Q: What does SevenNet-0 (machine-learned potential) give for NdScGe [I4/mmm]?
A: The volume of the conventional unit cell (12 atoms) is 299.8 Å³ and the volume per atom is 24.98 Å³.

Q: What does r2SCAN give for cubic HfTa$_3$Nb$_4$ [Im$\bar{3}$m]?
A: The volume of the conventional unit cell is 295.5 Å³ and the number of atoms in the cell is 16.

Q: What does PBEsol give for Zr2S [P63/mmc]?
A: The volume of the conventional unit cell is 118.4 Å³, the number of formula units Z is 2 and the volume per atom is 19.74 Å³.

Task: estimate the r2SCAN+rVV10 result for monoclinic RbSb$_3$Se$_5$ [P2$_1$/c].
Answer: volume of the conventional unit cell (36 atoms) 1082 Å³ and volume per atom 30.06 Å³

Task: estimate the HSE06+D3 result for antifluorite Mg$_2$Pb.
Answer: volume of the conventional unit cell 299.9 Å³, number of formula units Z 4 and volume per atom 24.99 Å³

Task: estimate the r2SCAN result for tetragonal Ba$_2$BiO$_3$F [P4/nmm].
Answer: volume of the conventional unit cell 283.7 Å³ and number of atoms in the cell 14

Task: estimate the r2SCAN result for tetragonal Na$_2$MnSnTe$_4$ [P$\bar{4}$] (remark: doubtful: it relaxed to a cell whose proportions differ from the given one's by over 8%).
Answer: volume of the conventional unit cell 294.3 Å³, number of formula units Z 1 and volume per atom 36.79 Å³

Q: What does PBEsol give for triclinic SiO$_2$ [P1]?
A: The volume of the conventional unit cell (12 atoms) is 206.2 Å³ and the volume per atom is 17.18 Å³.

Task: estimate the PBEsol result for tetragonal Hf$_2$TiN$_3$ [I4/mmm].
Answer: volume of the conventional unit cell (Z = 2) 129.8 Å³ and volume per atom 10.82 Å³

Q: What does r2SCAN give for PbGe9 [I-4m2]?
A: The volume of the conventional unit cell (20 atoms) is 489.5 Å³.

Q: What does r2SCAN give for Ti3Se4 [P63/m]?
A: The volume of the conventional unit cell (14 atoms) is 305.3 Å³ and the volume per atom is 21.81 Å³.

Q: What does r2SCAN give for TiAl [P21/m]?
A: The volume of the conventional unit cell is 64.07 Å³, the number of atoms in the cell is 4 and the volume per atom is 16.02 Å³.

Q: What does PET-OMat-S (machine-learned potential) give for monoclinic Ti$_3$NbAl$_2$Ru$_6$ [C2/m]?
A: The volume of the conventional unit cell is 348.8 Å³ and the number of formula units Z is 2.

Task: estimate the r2SCAN+rVV10 result for triclinic ordered GeS$_{0.25}$Se$_{0.75}$ [P$\bar{1}$].
Answer: volume of the conventional unit cell (16 atoms) 366.8 Å³

Task: estimate the r2SCAN result for hexagonal TiPtGa [P6$_3$/mmc].
Answer: volume of the conventional unit cell 91.74 Å³ and number of formula units Z 2

Q: What does PET-OMat-S (machine-learned potential) give for orthorhombic Eu$_2$Pd$_2$Al [Fdd2]?
A: The volume of the conventional unit cell (Z = 8) is 931.8 Å³.